Calculated properties

HSE06 run on AuScS2 (R-3m) finished: calculated band-gap energy = 2.21 eV
r²SCAN+rVV10 run on C3H8AgN5O2 (P21) finished: calculated band-gap energy = 2.32 eV